{"formula": "Ni₂SbP", "sg": "Pnma, orthorhombic", "xc": "PET-MAD, harmonic, on a structure that the potential relaxed and DFT didn't", "lowest Γ-point optical phonon frequency from a machine-learned potential (negative if imaginary) [1/cm]": 58, "highest Γ-point phonon frequency without LO-TO splitting (machine-learning potential) [1/cm]": 374, "minimum phonon frequency over cell-doubling q-points with a machine-learned interatomic potential (negative values denote imaginary frequencies) [1/cm]": 33, "wavenumber of the largest imaginary mode from a machine-learned force field (written as negative, 0 if absent) [1/cm]": 0, "phonon ω_max (MLIP) [1/cm]": 379, "MLIP-predicted mean phonon wavenumber [1/cm]": 194}